Calculated properties

Cd5 La1 (P6/mmm) by PET-OMat-S (machine-learned potential) => unit-cell volume 149.7 Å³, number of atoms in the cell 6
Ra3Co2O7 (P2/c) by DFT (r2SCAN) => unit-cell volume (24 atoms) 363.4 Å³
chalcopyrite AgFeSe2 by r2SCAN-L => unit-cell volume 389.3 Å³, number of formula units Z 4
CdZnSi2Sb2P2 (C2) by SevenNet-l3i5 (machine-learned potential) => unit-cell volume (16 atoms) 393.2 Å³
CaBeZnTe3 (P3m1) by DFT (r2SCAN) => unit-cell volume (6 atoms) 184.2 Å³
Al2 As5 B1 Ga1 In1 (Cm) by DFT (r2SCAN) => unit-cell volume (20 atoms) 436.3 Å³
Br6 Cs2 Fe1 Na1 (Fm-3m) by hybrid DFT (HSE06) (remark: not the ground state) => unit-cell volume (Z = 4) 1340 Å³
Hg1 S4 Zn3 (P-43m) by DFT (r2SCAN) => unit-cell volume (8 atoms) 168.2 Å³
Cs1 Pb1 Pt2 (P63/mmc) by r2SCAN+rVV10 => unit-cell volume 245.2 Å³, number of formula units Z 2, volume per atom 30.65 Å³
Be2CdSe3 (Cc) by DFT (r2SCAN) => unit-cell volume (24 atoms) 492.0 Å³
V2Ru5Ir (Amm2) by BEEF-vdW => unit-cell volume 221.9 Å³, number of formula units Z 2
As1 Ca1 Zn1 (C2/m) by r2SCAN+rVV10 => unit-cell volume 268.3 Å³, number of atoms in the cell 12
Al6 Cu1 Pt2 (I4/mmm) by DFT (r2SCAN) => unit-cell volume 300.6 Å³, number of formula units Z 2
P2 Sn1 (Pa-3) by MACE-MPA-0 (machine-learned potential) => unit-cell volume (12 atoms) 257.3 Å³
B34O9S28 (R3) by r2SCAN+rVV10 => unit-cell volume (hexagonal axes) 2907 Å³, number of atoms in the cell 213, volume per atom 13.65 Å³
NbRh (P2/m) by DFT (r2SCAN) => unit-cell volume (Z = 3) 94.08 Å³, volume per atom 15.68 Å³
Cl6 K2 Li1 Sc1 (P21/c) by r2SCAN+rVV10 => unit-cell volume 482.4 Å³, number of atoms in the cell 20
BaCdTe2 (Pnma) by r2SCAN+rVV10 => unit-cell volume 588.2 Å³, number of formula units Z 4
Cr2 Mn1 O8 Ta1 (Cm) by DFT (PBEsol) => unit-cell volume 277.6 Å³, number of atoms in the cell 24, volume per atom 11.57 Å³
Mo3 N1 (R-3c) by PET-MAD-S 1.6 (machine-learned potential) => unit-cell volume (hexagonal axes, Z = 6) 315.8 Å³, volume per atom 13.16 Å³
mercuric tungstate (C2/c) by DFT (PBEsol) => unit-cell volume (24 atoms) 341.6 Å³, volume per atom 14.23 Å³
Re2 U1 (Fd-3m) by hybrid DFT (HSE06) (remark: doubtful) => unit-cell volume (24 atoms) 436.1 Å³
AlB2-type NbB2 (P6/mmm) by DFT (r2SCAN) => unit-cell volume 27.69 Å³, number of formula units Z 1
Cu1 Lu1 Si1 (P63mc) by DFT-LDA => unit-cell volume 96.80 Å³, number of atoms in the cell 6, volume per atom 16.13 Å³